DFT results

| compound | symmetry | case | theory | remark | lattice thermal conductivity within one 100 nm grain (a) [W/(m K)] | lattice thermal conductivity within one 100 nm grain (b) [W/(m K)] | lattice thermal conductivity within one 100 nm grain (c) [W/(m K)] |
|---|---|---|---|---|---|---|---|
| rhombohedral Rb₄LaCe₃S₈ | R3̄m | for T = 600 K | r²SCAN+rVV10 | - | 1.6 | 1.6 | 0.95 |
| KYW2O8 | C2/c | at 300 K | r²SCAN | - | 2.0 | 1.6 | 2.8 |
| orthorhombic SrNiC₂ | Amm2 | for T = 600 K | r²SCAN | - | 3.6 | 5.8 | 6.2 |
| orthorhombic MnSc₂TeO₈ | Cmmm | for T = 300 K | r²SCAN+U | - | 12 | 8.6 | 17 |
| AgRhGeS4 | Imma | at 600 K | r²SCAN | - | 1.7 | 1.9 | 1.6 |
| trigonal ZnNiMnF₆ | P3̄1c | for T = 300 K | r²SCAN+U | - | 4.4 | 4.4 | 3.5 |
| rhombohedral RbEuO₂ | R3̄m | for T = 600 K | r²SCAN | - | 3.2 | 3.2 | 1.5 |
| triclinic Ca₂Mo₃O₈ | P1̄ | for T = 300 K | r²SCAN+U | - | 4.8 | 6.8 | 4.2 |
| rhombohedral Sr₃CaPtO₆ | R3̄c | for T = 600 K | r²SCAN | - | 2.2 | 2.2 | 3.0 |
| tetragonal SnSe₂ | I4̄2d | for T = 600 K | r²SCAN+rVV10 | - | 0.47 | 0.47 | 0.79 |
| triclinic RbCrCl₃ | P1̄ | for T = 300 K | r²SCAN+U+rVV10 | - | 0.92 | 0.45 | 0.46 |
| BaSrF2 | R-3m | at 300 K | r²SCAN | metallic, and in good metals electrons carry most of the heat; the lattice part leaves out scattering by electrons, so may be too high | 2.8 | 2.8 | 2.7 |
| La3AgGeS7 | P63 | at 300 K | r²SCAN | - | 1.1 | 1.1 | 2.5 |
| trigonal Ca₅Ta₄O₁₅ | P3̄c1 | for T = 600 K | r²SCAN | - | 2.1 | 2.1 | 1.7 |